First-principles data

CsVS2 (C2/c) by DFT-HSE06 -> calculated energy band gap 1.59 eV
TeSe5 (C2) by r²SCAN+rVV10 -> 1D u$_{rms}$(Te) at 298 K 0.127 Å, 1D u$_{rms}$(Se) at 298 K 0.136 Å
Al$_{2}$Cu$_{3}$Pt$_{3}$ (Pmmm, No. 47), (112) face by DFT-r2SCAN -> r²SCAN ΔE$_{ads}$(H) -0.53 eV, E$_{ads}$ of CO (r2SCAN) -1.39 eV, r2SCAN adsorption energy of H relative to that of CO 0.86 eV
Sn$_{2}$Ba$_{2}$S$_{5}$ (C2/m, No. 12) by r²SCAN+rVV10 -> nearest-neighbour Sn–S distance 2.43 Å, nearest-neighbour Ba–S distance 3.10 Å
amorphous Ni$_{0.82}$P$_{0.11}$Zr$_{0.07}$ by DFT-r2SCAN (remark: a learned potential made the glass) -> c$_{v}$ (harmonic, 100 K) 0.235 J g⁻¹ K⁻¹, c$_{v}$ (harmonic, 150 K) 0.314 J g⁻¹ K⁻¹, c$_{v}$ (harmonic, 200 K) 0.357 J g⁻¹ K⁻¹, c$_{v}$ (harmonic, 250 K) 0.380 J g⁻¹ K⁻¹, c$_{v}$ (harmonic, 300 K) 0.395 J g⁻¹ K⁻¹, c$_{v}$ (harmonic, 400 K) 0.410 J g⁻¹ K⁻¹
Gd$_{2}$SiO$_{7}$C (P$\bar{1}$, No. 2) by r²SCAN shifted to the HSE06 gap -> n(589 nm) at 17° from c 1.73, index of refraction at 589 nm along a principal axis tilted 38° from b 1.80, 589 nm refractive index along an indicatrix axis inclined at 48° to a 1.81
Bi$_{2}$Se$_{2}$S (Pnma, No. 62), $\mathrm{V_{Se}}$, Wyckoff site 4c, atomic coordinates 0.22, 0.25, 0.3 by DFT-HSE06 (remark: further charges may be stable) -> trap level E$_{t}$ − E$_{v}$ (2+/0) 1.39 eV, trap depth E$_{c}$ − E$_{t}$ (2+/0) 0.15 eV
PdGdNaO$_{3}$ (C2/m, No. 12) by r²SCAN shifted to the HSE06 gap -> n(589 nm) at 6° from c 2.15, refractive index n for 589 nm light polarised nearly normal to the b–c plane 2.35, b-axis refractive index at 589 nm 2.62